Computed values

We ran r²SCAN+U on CuCo3(PO4)4 [Pm] and found that its energy above the hull (EAH) is 84 meV/atom and its theoretical density is 3.76 g/cm^3.

When Li3PmBi2S6 [C2/m] is calculated with r2SCAN, the me* at 3° from a is 0.40 m_e, the electron m* (∥ b) is 0.43 m_e and the electron effective mass at 3° from c* is 4.3 m_e.

When an antimony-on-gallium antisite defect in ordered Ga0.5Al0.5Sb [R3m] is calculated with r²SCAN+rVV10 with HSE06 band edges (remark: further charges may be stable), the zero-phonon line for electron capture in charge state +2 is 0.64 eV, the Franck-Condon shift dFC for capture of an electron by a center of charge +2 is 0.12 eV, the average phonon energy for electron capture in charge state +2 is 20 meV, the lower-bound estimate of the Huang–Rhys parameter S for electron trapping in charge state +2 is 6.2, the classical barrier for electron capture by multiphonon emission at a center of charge +2 is 0.53 eV and the peak emission energy Eem for electron capture at charge +2 (if radiative) is 0.51 eV.

We ran r2SCAN on Ba8Sr3 [C2/m] and found that its ρλ product along the least favorable axis is 142 ×10⁻¹⁶ Ω m².

When SrRh2Se4 [Pnma] is calculated with r2SCAN, the E_f is -0.99 eV/atom.

We ran HSE06+D3 on a sheet of PtSSe [C2/m] (4 layers) and found that its calculated band-gap energy is 1.07 eV.

We ran r2SCAN on W3Mo [P2/m] and found that its total e–ph coupling constant is 0.29, its percentage of the electron-phonon coupling constant λ from the three lowest branches is 27 %, its superconducting Tc is 0.00 K, its superconducting critical temperature Tc (anisotropic calculation) is 0.00 K, its renormalized Sommerfeld coefficient γ0(1 + λep) is 5.0 mJ/(K² mol of formula units) and its total density of states at EF (spin up + spin down) is 0.41 per eV per atom.

When La3RuAg [Cmcm] is calculated with r²SCAN+rVV10, the E_f is -0.26 eV/atom.

When R-3m RbLaSe2 (10-14) with a P-4m2 InGaP2 (112) [zincblende (110)] overlayer is calculated with r²SCAN+rVV10, the work of separation per unit area is 0.41 J/m², the minimum distance across the interface d_min is 2.71 angstrom and the dipole-induced potential shift at the interface is 1.08 eV.

When Y2Pt3ZnAl4 [P-4m2] is calculated with r2SCAN, the per-atom electron population of the occupied Y(4d) states is 2.0, the occupied Y 4d band centre relative to EF is -2.44 eV, the per-atom electron population of the occupied Pt(5d) states is 9.1, the occupied Pt 5d band centre relative to EF is -3.92 eV, the per-atom electron population of the occupied Zn(3d) states is 9.9 and the occupied Zn 3d band centre relative to EF is -7.66 eV.

We ran r²SCAN+U on AcFeO3 [Imma] and found that its dNN(Fe–O) is 2.01 angstrom and its dNN(Ac–O) is 2.55 angstrom.

We ran PET-OMat-S (machine-learned potential) on Ni6GaAs [P4/mmm] and found that its C44 is 96.85 GPa, its Poisson's ratio (Hill) is 0.306, its polycrystalline longitudinal sound velocity is 5.654 km/s, its polycrystalline shear wave velocity is 2.988 km/s and its Debye temperature derived from elastic moduli is 441.6 K.

When Cs2ReFBr5(100) surface [I4mm] (14.9 Å film) is calculated with HSE06 (remark: not the ground state), the total magnetic moment per atom is 0.33 μB/atom.

We ran r²SCAN+rVV10 on P2/c YTaO4 (001) with a Pnma LaRhO3 (110) overlayer and found that its work of separation per unit area is 1.41 J/m², its minimum distance across the interface d_min is 2.03 angstrom and its dipole-induced potential shift at the interface is -1.48 eV.

When HgGa4As4Se [R3m] is calculated with r²SCAN + SOC (remark: The undoped crystal's own electrons and holes change the coefficient by 10 μV/K or more up to 10¹⁸ per cm³ at 600 K and up to 10¹⁹ at 900 K, and the second set's often at heavier doping and lower temperature too. Those values, of which some even have their sign reversed, hang on the gap, and on giving electrons and holes the same relaxation time. r2SCAN usually makes a gap too narrow. HSE06 gives these bands a gap of 0.90 eV), the intrinsic Seebeck coefficient at 300 K with DOS scattering is -790 μV/K, the intrinsic Seebeck coefficient at 600 K with DOS scattering is -382 μV/K and the intrinsic Seebeck coefficient at 900 K with DOS scattering is -245 μV/K.

We ran revTPSS on LiAg2Cl3 [Cmcm] and found that its hole conductivity effective mass (directional harmonic mean) is 0.720 m_e, its median of the optical transition energies is 7.972 eV and its relative energy E_rel (reference: I4/mmm ordering) is -4.719 meV/atom.